{"formula": "Pd3PtGe2Si2", "sg": "Pm", "xc": "MACE-MPA-0 (machine-learned potential)", "unit cell volume (Z = 1) [Å³]": 125.3}
{"formula": "rutile SnO2", "xc": "MACE-MPA-0 (machine-learned potential)", "unit cell volume [Å³]": 75.20, "number of formula units Z": 2}
{"formula": "ZrBaSe3", "sg": "Cmmm", "xc": "DFT (r2SCAN)", "unit cell volume [Å³]": 582.1, "number of formula units Z": 4}
{"formula": "Hf2C", "sg": "Fd-3m", "xc": "DFT (r2SCAN)", "unit cell volume [Å³]": 786.3, "number of formula units Z": 16, "volume per atom [Å³]": 16.38}
{"formula": "Ni2La2Mg", "sg": "P4/mbm", "xc": "PET-OMAD-S (machine-learned potential)", "unit cell volume (10 atoms) [Å³]": 216.1}
{"formula": "InCuNiCo", "sg": "F-43m", "xc": "DFT (r2SCAN)", "remark": "doubtful", "unit cell volume [Å³]": 215.2, "number of atoms in the cell": 16}
{"formula": "CaNa", "sg": "P4/mmm", "xc": "DFT (PBEsol)", "unit cell volume [Å³]": 76.31, "number of formula units Z": 1}
{"formula": "B2 CoTi", "xc": "revTPSS", "unit cell volume [Å³]": 25.80, "number of atoms in the cell": 2, "volume per atom [Å³]": 12.90}
{"formula": "Ag3Ti3Hf3Hg2Mg", "sg": "Cmm2", "xc": "DFT (r2SCAN)", "unit cell volume (Z = 2) [Å³]": 459.1, "volume per atom [Å³]": 19.13}
{"formula": "RhCe2Ge3", "sg": "Pmm2", "xc": "DFT (r2SCAN)", "unit cell volume (6 atoms) [Å³]": 131.8}
{"formula": "PtSn4S8Se2", "sg": "Cm", "xc": "PET-MAD-S 1.6+D3(BJ) (machine-learned potential)", "unit cell volume (30 atoms) [Å³]": 685.4, "volume per atom [Å³]": 22.85}
{"formula": "AgSbO4H2", "sg": "P2_1/c", "xc": "r²SCAN+rVV10", "unit cell volume [Å³]": 167.5, "number of formula units Z": 2}
{"formula": "BiPb2InAu2", "sg": "P-4m2", "xc": "DFT (r2SCAN)", "unit cell volume [Å³]": 164.8, "number of atoms in the cell": 6}
{"formula": "NiCoSi4", "sg": "P4/mmm", "xc": "DFT (r2SCAN)", "unit cell volume [Å³]": 75.84, "number of atoms in the cell": 6}
{"formula": "ScLuY2O6", "sg": "P-6m2", "xc": "DFT (r2SCAN)", "unit cell volume [Å³]": 140.7, "number of atoms in the cell": 10}
{"formula": "RhNaRbF6", "sg": "P312", "xc": "DFT (r2SCAN)", "unit cell volume [Å³]": 163.6, "number of formula units Z": 1, "volume per atom [Å³]": 18.18}